Calculated properties

Q: What does r2SCAN give for Zr2HgBiN (space group No. 156)?
A: The unit-cell volume is 102.4 Å³ and the number of formula units Z is 1.

Q: What does PBEsol give for NbRu4Al3 (space group I4/mmm)?
A: The unit-cell volume is 440.9 Å³, the number of atoms in the cell is 32 and the volume per atom is 13.78 Å³.

Task: estimate the r2SCAN result for Si2Ge3 (space group No. 160).
Answer: unit-cell volume (hexagonal axes) 648.4 Å³ and number of atoms in the cell 30

Q: What does PET-MAD-S 1.6 (machine-learned potential) give for Ti2NbAl9 (space group No. 71)?
A: The unit-cell volume (24 atoms) is 376.1 Å³.

Q: What does r2SCAN give for TmSc3O6 (space group No. 54)?
A: The unit-cell volume is 992.8 Å³, the number of atoms in the cell is 80 and the volume per atom is 12.41 Å³.

Q: What does PBEsol give for CdHg2Mn2O5 (space group No. 160)?
A: The unit-cell volume (hexagonal axes, 30 atoms) is 448.8 Å³.

Task: estimate the r2SCAN result for NbSiO4 (space group P1).
Answer: unit-cell volume (Z = 12) 999.4 Å³

Task: estimate the PBE result for NiFeCl4 (space group Imma).
Answer: unit-cell volume (Z = 4) 515.3 Å³

Q: What does rev-vdW-DF2 give for As4S3 (space group No. 166) (remark: doubtful: it relaxed to a cell whose proportions differ from the given one's by over 8%)?
A: The unit-cell volume (hexagonal axes, Z = 3) is 438.6 Å³.

Task: estimate the PBEsol result for SrNiPb3 (space group No. 107).
Answer: unit-cell volume (10 atoms) 265.6 Å³

Task: estimate the HSE06 result for langasite Ba3Fe3TaSi2O14.
Answer: unit-cell volume 334.4 Å³ and number of formula units Z 1

Q: What does PBEsol give for Sr2ZnO2I2 (space group No. 12)?
A: The unit-cell volume is 335.2 Å³, the number of formula units Z is 2 and the volume per atom is 23.94 Å³.

Q: What does rev-vdW-DF2 give for B1 AlN?
A: The unit-cell volume (8 atoms) is 67.22 Å³ and the volume per atom is 8.402 Å³.

Task: estimate the r2SCAN result for Mn3PtN (space group P-4m2).
Answer: unit-cell volume (Z = 1) 62.49 Å³

Q: What does PBEsol give for body-centered cubic Ti?
A: The unit-cell volume is 33.07 Å³ and the number of atoms in the cell is 2.

Q: What does rSCAN give for Th2NiSnN2As2 (space group No. 115)?
A: The unit-cell volume (Z = 1) is 152.3 Å³.

Q: What does MS-PBEl give for TaNb2Si2C5 (space group No. 156)?
A: The unit-cell volume (Z = 1) is 126.8 Å³.

Q: What does PBEsol give for CsRb2GaF6 (space group P-1)?
A: The unit-cell volume is 192.4 Å³ and the number of atoms in the cell is 10.

Q: What does r2SCAN+D4 give for GeAs2S5 (space group No. 4)?
A: The unit-cell volume is 458.7 Å³ and the number of formula units Z is 2.

Task: estimate the r2SCAN result for Y4Co19Ir (space group No. 65).
Answer: unit-cell volume (48 atoms) 673.0 Å³

Q: What does WC give for diamond cubic Si (space group Fd-3m)?
A: The unit-cell volume (8 atoms) is 163.5 Å³.

Q: What does PET-OMat-S (machine-learned potential) give for AgSbTe (space group No. 12)?
A: The unit-cell volume (12 atoms) is 354.1 Å³.

Task: estimate the PBEsol result for TaNb3V6Al2 (space group No. 160).
Answer: unit-cell volume (hexagonal axes) 534.5 Å³ and number of formula units Z 3

Task: estimate the r2SCAN result for Ti6ON2 (space group Pnnm).
Answer: unit-cell volume (Z = 2) 220.0 Å³